Simulation summary

HfMgO₆W [P4₂nm, tetragonal]; r²SCAN; energy of formation: -2.97 eV per atom
cubic perovskite BaNbO₃ [Pm-3m, cubic], -1% biaxial strain in the (110) plane; LDA; density of states within about 0.2 eV of the Fermi level: 0.243 states/eV per atom
Na2UO4 [Pbam], at 300 K; r²SCAN; median speed (heat carriers along the best direction): 3.6 km/s; median lifetime (heat carriers along the best direction): 3.8 ps
BaLi₂S₄Si [I-42m, tetragonal]; r²SCAN; theoretical band gap: 3.12 eV
gamma-FeLiO₂ (0 0 1) [I4₁/amd, tetragonal], 6.1 Å film; MACE-MPA-0 (machine-learned potential); surface energy: 0.81 J/m²
hexagonal Ba₄Ta₂O₉(10-10) deposited on monoclinic Al₂O₃(100); r²SCAN+rVV10 with HSE06 band edges; valence offset (film less substrate): 1.10 eV; conduction offset (film less substrate): 0.06 eV
C₄IrZr₆ [Cmcm, orthorhombic]; r²SCAN; plasma frequency: 2.28 eV; rms Fermi velocity: 3.53 ×10⁵ m/s; resistivity times mean free path: 36.9 ×10⁻¹⁶ Ω m²; lowest plasma frequency: 1.67 eV; highest plasma frequency: 3.07 eV; resistivity times mean free path along best axis: 22.5 ×10⁻¹⁶ Ω m²
Bi₂S₈Sn₅ [P-3m1, trigonal], free carriers (electrons); r²SCAN+SOC (remark: The undoped crystal's own electrons and holes change the coefficient by 10 μV/K or more up to 10²⁰ per cm³ at 300 K, up to 10²⁰ at 600 K and up to 10²⁰ at 900 K, and the second set's often at heavier doping and lower temperature too. Those values, of which some even have their sign reversed, hang on the overlap, and on giving electrons and holes the same relaxation time. r2SCAN can close a real gap. HSE06 gives these bands no gap); Seebeck coefficient at 900 K (doping 1e+18 per cm³): 45 μV/K; Seebeck coefficient at 900 K (doping 1e+19 per cm³): 44 μV/K; Seebeck coefficient at 900 K (doping 1e+20 per cm³): 27 μV/K; Seebeck coefficient at 900 K (doping 1e+21 per cm³): -68 μV/K
Li₂O₃Sn [Cmc2₁, orthorhombic]; HSE06+BSE; binding energy of the lowest direct exciton: 0.738 eV; energy of the lowest bright exciton: 3.048 eV; refractive index at 589 nm with excitons: 2.009
PbSe2 [P-3m1]; HSE06+D3; theoretical band gap: 0.00 eV
RbV5Se8 [C2/m]; r²SCAN; density: 5.29 g/cm³
CaCuF₆Na [P-31c, trigonal]; r²SCAN; field gradient Vzz (F): 12.2 ×10²¹ V/m²; field gradient's asymmetry (F): 0.26
MoPt2Ge3 [Pmc21]; r²SCAN; states at the Fermi level: 0.21 per eV per atom
S₄SnZr [P-4m2, tetragonal], -3% uniaxial strain along [001]; r²SCAN; energy relative to the unstrained cell: 3.432 meV/atom; uniaxial stress, positive in tension: -1.474 GPa
Bi₂O₉Si₃ [P6₃/m, hexagonal], silicon 2p core state, reference: silicon, in space group 227; r²SCAN; binding energy from the valence band top: 99.92 eV; binding energy shift: 1.13 eV; initial state part of the shift: -0.98 eV; screening part of the shift: 2.10 eV
AgCuF₆ [R-3, rhombohedral], +1.2% biaxial strain in the (11-20) plane; HSE (remark: without LO-TO splitting); top optical phonon: 553 cm⁻¹
rock-salt BaO [Fm-3m], -0.5% biaxial strain in the (110) plane; HSE; theoretical smallest direct gap: 3.283 eV; energy relative to the unstrained cell: 0.539 meV/atom; mean in-plane stress, positive in tension: -0.794 GPa [experimental value: unstrained BaO (NaCl type, Fm-3m): smallest direct gap 3.98 eV (single crystal, 2 K, direct gap at X point)]
AgLa₂Ni₃Sn₄ [P-4m2, tetragonal]; r²SCAN; elastic constant (C11): 157 GPa; elastic constant (C12): 49.3 GPa; elastic constant (C13): 78.2 GPa; elastic constant (C33): 136 GPa; elastic constant (C44): 32.5 GPa; elastic constant (C66): 37.5 GPa
Cs₂F₆Pt (10-10) [P-3m1, trigonal], 10.7 Å film; HSE; theoretical smallest direct gap: 4.966 eV
Fe₂NiSb₂ [C2/m, monoclinic]; r²SCAN (remark: the magnetic order is undecided); largest atomic moment: 2.90 μB; magnetisation: 0.74 T; size of the spin polarisation at Fermi level: 26 %; lead of parallel spins over the best other order: 0.0 meV per magnetic atom
Au₄PdSc₅ [P4/mmm, tetragonal]; r²SCAN; absorption of a small sphere in water (400 to 700 nm): 28 μm²/μm³; absorption of a small sphere in water (700 to 1350 nm): 8.2 μm²/μm³
amorphous Cu50Nb12.5Ni12.5Ti12.5Zr12.5; r²SCAN (remark: a learned potential made the glass; not converged); thermopower at 300 K: 2.2 μV/K
B₇P₇Si₂ (20-25) [R3m, rhombohedral]; r²SCAN (remark: may be polar); surface energy: 1.93 J/m²
In2AsSe [P4/mmm]; r²SCAN; energy of formation: -0.41 eV per atom